Calculated properties

r²SCAN+rVV10 gives Sr2SnAsP [P21/m] an electron effective mass m* of 0.30 m₀.
MACE-MPA-0 (machine-learned potential) gives the point defect Cl_Te in tetragonal AgAlTe2 [I-42d] (1 out of 16) an energy of substitution of -0.27 eV.
r²SCAN+rVV10 gives CoPt2Te6 [P-31m] a stiffness matrix element C11 of 164 GPa, a stiffness matrix element C12 of 54.0 GPa, a stiffness matrix element C13 of 29.2 GPa, a stiffness matrix element C33 of 54.0 GPa, a stiffness matrix element C44 of 28.8 GPa and a stiffness matrix element C15 of 14.4 GPa.
r²SCAN with HSE06 band edges predicts that the point defect Fe_Zn in cubic ZnBe3Se4 [P-43m] (remark: further charges may be stable) has a number of unpaired spins in charge state +1 of 5, a number of unpaired spins in charge state 0 of 4 and a number of unpaired spins in charge state -1 of 3.
HSE06+D3(BJ) predicts that rhombohedral Sb [R-3m] has an average DOS within approximately ±0.2 eV of the Fermi level of 0.186 states/eV per atom.
HSE06 hybrid DFT predicts that a nearest-neighbor V_O–H_i pair in β-Ga2O3 [C2/m] (remark: the atom fills the vacancy; shallow levels aren't counted) has a most negative thermodynamically stable charge state of 1 e.
r²SCAN shifted to the HSE06 gap gives orthorhombic Bi4NbO8Br [Pbcn] an E_onset (direct absorption, α = 1/μm) of 3.81 eV, a calculated absorption threshold measured from the band-gap energy of 1.02 eV, an E_onset (direct absorption, α = 10/μm) of 4.51 eV, a 589 nm absorption coefficient due to k-conserving transitions of 0.00 per μm and a limiting efficiency of a 0.5-micrometre-thick solar cell based on the direct absorption spectrum of 2.5 %.
r2SCAN meta-GGA predicts that monoclinic Ra2CoNi4Ge4 [C2/m] has a cell volume per atom of 20.1 Å^3/atom.
r2SCAN meta-GGA predicts that Ti4GaSn [P-6m2] (-3% biaxial strain in the (11-20) plane) has a wavenumber of the lowest-lying optical phonon at the Brillouin zone centre (negative if imaginary) of 94.05 1/cm.
r²SCAN+rVV10 with HSE06 band edges predicts that a SrIn2P2(0001)/AgInSe2(110) stack has a valence band offset Ev(SrIn2P2) − Ev(AgInSe2) of 0.63 eV and a conduction band offset Ec(SrIn2P2) − Ec(AgInSe2) of 0.75 eV.
r²SCAN+rVV10 predicts that Te2O5(001) with a Pd2Si(11-21) overlayer (remark: this method failed a lab check: work of separation) has a separation work of 1.19 J m-2.
r²SCAN with HSE06 band edges gives the point defect Cl_O in scheelite-type LaAsO4 a ZPL for capture of a valence-band hole (initial charge state -1) of 3.74 eV, a Franck–Condon relaxation energy on hole trapping by the -1 charge state of 1.37 eV, a mean energy of the phonons coupled to hole capture by a centre of charge -1 of 60 meV, a lower bound to the Huang-Rhys S factor for hole capture at a centre in charge state -1 of 22.6, a ΔEb (classical, nonradiative hole capture, q = -1) of 1.03 eV and a vertical emission energy for radiative hole capture by the -1 state of 2.37 eV.
DFT (PBEsol) predicts that Rb5ClI4 [Immm] has an E_form of -1.70 eV/atom.
HSE06 hybrid DFT gives a nearest-neighbor N_O–Na_Zn pair in ZnO a metastable ε(0/-) − Ev of 0.81 eV and a metastable Ec − ε(0/-) of 1.72 eV.
r²SCAN+rVV10 gives cubic CdSe(100) with a NdSF(001) overlayer a separation work of 0.31 J m-2, a minimum distance across the interface d_min of 2.77 Å and an interface dipole (ID) of -0.46 eV.
DFT-LDA gives orthorhombic Hf3N4 [Pnma] (remark: doubtful: it includes the strain energy of another functional's geometry) an E_form of -2.04 eV/atom.